When CuHg2BSe4 (I-4) is calculated with HSE06, the conventional cell volume (16 atoms) is 359.8 Å³. When Ag3AuO6 (P1, no. 1) is calculated with r2SCAN, the conventional cell volume (Z = 1) is 127.2 Å³. We ran PBE on Cs2MnVCl6 (Fm-3m, no. 225) and found that its conventional cell volume (40 atoms) is 1063 Å³. When Ag2CuSn (P3m1) is calculated with PBEsol, the conventional cell volume (12 atoms) is 210.9 Å³. When Na2LiAu3C6 (R32) is calculated with PBEsol, the conventional cell volume (hexagonal axes) is 693.3 Å³, the number of atoms in the cell is 36 and the volume per atom is 19.26 Å³. When Cu2CdSnTe4 (Aem2, no. 39) is calculated with PET-OMAD-S (machine-learned potential), the conventional cell volume (Z = 4) is 951.0 Å³. We ran r2SCAN on NbWRuNi (P-1, no. 2) and found that its conventional cell volume is 57.36 Å³, its number of formula units Z is 1 and its volume per atom is 14.34 Å³. We ran rev-vdW-DF2 on PdAgBr6 (C2/m, no. 12) and found that its conventional cell volume (Z = 2) is 451.3 Å³. We ran r2SCAN on W18O53(O2) (P-1) and found that its conventional cell volume is 1009 Å³ and its number of atoms in the cell is 73. When RhIn4 (P4/mmm) is calculated with r2SCAN, the conventional cell volume (5 atoms) is 121.2 Å³ and the volume per atom is 24.25 Å³. We ran PBEsol on CsKHfF6 (P3m1) and found that its conventional cell volume is 160.7 Å³ and its number of formula units Z is 1. We ran r2SCAN on Li3In3Sn2Si (Cc, no. 9) and found that its conventional cell volume is 845.3 Å³ and its number of atoms in the cell is 36. We ran PBEsol on Nb2In7C (R-3m, no. 166) and found that its conventional cell volume (hexagonal axes, Z = 3) is 637.8 Å³ and its volume per atom is 21.26 Å³. We ran r2SCAN on Ba2YF7 (Pnma, no. 62) and found that its conventional cell volume is 795.6 Å³ and its number of formula units Z is 4. When PdIn2 (I4/mcm, no. 140) is calculated with MACE-MPA-0 (machine-learned potential), the conventional cell volume is 253.5 Å³ and the number of formula units Z is 4. When U2RhTl8 (P4/mmm, no. 123) is calculated with PBEsol, the conventional cell volume (Z = 1) is 282.9 Å³. When ErMnCo4 (F-43m, no. 216) is calculated with r2SCAN, the conventional cell volume is 328.7 Å³, the number of formula units Z is 4 and the volume per atom is 13.70 Å³. We ran PBEsol on LiLa2TaO6 (R-3, no. 148) and found that its conventional cell volume (hexagonal axes, Z = 3) is 372.8 Å³. When TeO3 (R-3c, no. 167) is calculated with PBEsol, the conventional cell volume (hexagonal axes) is 280.3 Å³, the number of atoms in the cell is 24 and the volume per atom is 11.68 Å³. When HgSe (I4/mmm, no. 139) is calculated with PBEsol, the conventional cell volume (Z = 4) is 184.3 Å³. We ran r2SCAN on BaCa2LaMnFeNb2O12 (Cc, no. 9) and found that its conventional cell volume is 1019 Å³ and its number of formula units Z is 4. When SiO2 (P6222, no. 180) is calculated with Tersoff (force field), the conventional cell volume (9 atoms) is 128.5 Å³. When MgHgSeTe (Pmm2) is calculated with LDA, the conventional cell volume is 118.0 Å³ and the number of formula units Z is 1. When Zr4CSb2As (P-3m1) is calculated with r2SCAN, the conventional cell volume (8 atoms) is 161.5 Å³. We ran PBEsol on Al7P2As3Bi2 (R3m, no. 160) and found that its conventional cell volume (hexagonal axes) is 1024 Å³ and its number of formula units Z is 3. When PdAg7 (Fm-3m) is calculated with HISS, the conventional cell volume (32 atoms) is 554.1 Å³. When YbC2 (I4/mmm, no. 139) is calculated with r2SCAN, the conventional cell volume is 83.76 Å³ and the number of formula units Z is 2. When Na2GeS2 (P21/m) is calculated with r2SCAN, the conventional cell volume (10 atoms) is 244.6 Å³. When K2DyTmS4 (P2/m, no. 10) is calculated with r2SCAN+rVV10, the conventional cell volume is 199.9 Å³ and the number of atoms in the cell is 8. We ran LDA on SnPb6S3Te4 (Cm, no. 8) and found that its conventional cell volume (28 atoms) is 818.6 Å³. We ran r2SCAN on ScPd2Ag (P4/mmm, no. 123) and found that its conventional cell volume is 66.96 Å³ and its number of atoms in the cell is 4. When ZnTaO3F (Pc, no. 7) is calculated with r2SCAN+rVV10, the conventional cell volume is 135.8 Å³, the number of formula units Z is 2 and the volume per atom is 11.32 Å³.